Computed values

tetragonal LaRbSe4 in P4/nbm was studied in r2SCAN+rVV10, where its electron effective mass in the ab plane equals 0.38 mₑ and its electron m* (∥ c) equals 3.6 mₑ.
Within r²SCAN, the (0 0 1) surface plane of monoclinic LiO4SiY in P2_1/c (outermost layer a half-occupied layer of O, subsurface O) is found to have a Δz of surface O (positive away from the slab center) of -0.19 Å.
Within r2SCAN+rVV10, Sr2BiGaS5 in Cmc21 is found to have a shear modulus G of 26.6 GPa, a tensile modulus of 68.0 GPa, a Poisson ratio of 0.28, a crystal density of 4.68 g/cm^3, an inverse volume compressibility of 50.9 GPa and a Ranganathan–Ostoja-Starzewski anisotropy index of 0.74.
The (10-10) surface plane of hexagonal CuSe7SnY3 in P6_3 was studied in r²SCAN, where its surface formation energy equals 0.49 J m⁻².
monoclinic lithium hypophosphite in C2/m was studied in r2SCAN+rVV10 shifted to the HSE06 gap, where its refractive index for 589 nm light polarised parallel to the b-axis equals 1.49, its index of refraction at 589 nm almost perpendicular to the ab-plane equals 1.52 and its real part of the refractive index at 589 nm with the electric field 5° off the a axis equals 1.55.
Within r2SCAN+rVV10, monoclinic NiSr2 in C2/m is found to have a normalized volume derivative of the magnetic moment, (V/M)(dM/dV) of 0.66 and an inverse volume compressibility of 13.4 GPa.
Within r²SCAN, orthorhombic Au3Ba8N in C222 is found to have a stiffness coefficient c44 of 6.2 GPa, a stiffness coefficient c55 of 9.4 GPa and a stiffness coefficient c66 of 8.1 GPa.
Within r²SCAN, rhombohedral AgMgY4Zn2 in R-3m is found to have a zz component of the Mg electric-field-gradient tensor in its principal axis system of -0.37 ×10²¹ V/m², an electric field gradient asymmetry η at the magnesium nucleus of 0.00, an unsigned quadrupole coupling constant (QCC) of Mg of 1.77 MHz, a highest Mg NQR frequency of 0.530 MHz, a zz component of the Ag electric-field-gradient tensor in its principal axis system of 3.28 ×10²¹ V/m² and an electric field gradient asymmetry η at the silver nucleus of 0.00.
Within HSE06+SOC, electrons in SrBiS2F in P4/nmm is found to have an absolute Seebeck coefficient S(T = 600 K) at doping level N = 1e+18 cm⁻³ of -530 uV/K, an absolute Seebeck coefficient S(T = 600 K) at doping level N = 1e+19 cm⁻³ of -345 uV/K, an absolute Seebeck coefficient S(T = 600 K) at doping level N = 1e+20 cm⁻³ of -149 uV/K and an absolute Seebeck coefficient S(T = 600 K) at doping level N = 1e+21 cm⁻³ of -34 uV/K.
trigonal Hg6S2SeTe3 in P3m1 was studied in r²SCAN, where its wavenumber of the lowest-lying optical phonon at the Brillouin zone centre (negative if imaginary) equals 11.84 cm-1.
monoclinic Ca2CuP in P2_1/m was studied in r²SCAN, where its zz component of the Cu electric-field-gradient tensor in its principal axis system equals 11.0 ×10²¹ V/m², its electric field gradient asymmetry η at the copper nucleus equals 0.31, its unsigned quadrupole coupling constant (QCC) of Cu equals 58.4 MHz, its highest Cu NQR frequency equals 29.7 MHz, its zz component of the P electric-field-gradient tensor in its principal axis system equals -0.84 ×10²¹ V/m² and its electric field gradient asymmetry η at the phosphorus nucleus equals 0.41.
L10 IrMn in P4/mmm was studied in r²SCAN, where its shear modulus G equals 151 GPa and its tensile modulus equals 369 GPa.
Mo7C2 in P-3m1 was studied in r²SCAN, where its cell volume per atom equals 13.7 Å³/atom.
Within r2SCAN and HSE06, monoclinic AgF6SrZn in C2/c is found to have a highest infrared-active longitudinal optical mode frequency of 497 cm-1.
Within PBEsol+DMFT, a 2D slab of AsCo2Te2 (bilayer, parallel stacking, Te over Te) is found to have a largest long-lived d-shell local moment in the paramagnetic state of 0.099 μ_B, a max. instantaneous d moment of 1.348 μ_B and a quasiparticle mass enhancement of 1.264.
monoclinic F4NaO3SV in P2_1/m was studied in r2SCAN+U, where its crystal density equals 2.54 g/cm^3 and its ΔE vs. competing phases equals 37 meV atom⁻¹.